DFT results

crystal, space group, method, Drude plasma frequency calculated with r2SCAN [eV], ρ(300 K) for 8 nm × 8 nm wire from r2SCAN [μΩ cm], phonon-limited resistivity at 77 K from the Ziman formula (r2SCAN) [μΩ cm], Drude mean free time of electrons at room temperature from the r2SCAN functional [fs], phonon-limited (1/ρ)(dρ/dT) at room temperature [% per K], ρ_max/ρ_min over crystal directions in r2SCAN
Ti5B6, "Cmmm, No. 65", r2SCAN, 3.95, 14.7, 0.67, 18.6, 0.482, 3.42